According to r²SCAN, Zn2Pt2Ba3 [Immm, No. 71] has an elastic stiffness constant C44 of 18.7 GPa, an elastic stiffness constant C55 of 14.0 GPa and an elastic stiffness constant C66 of 15.6 GPa. At the r²SCAN level, BiPd9Ti2 [P4/mmm, No. 123] shows an elastic stiffness constant C11 of 241 GPa, an elastic stiffness constant C12 of 146 GPa, an elastic stiffness constant C13 of 131 GPa, an elastic stiffness constant C33 of 231 GPa, an elastic stiffness constant C44 of 62.0 GPa and an elastic stiffness constant C66 of 94.0 GPa.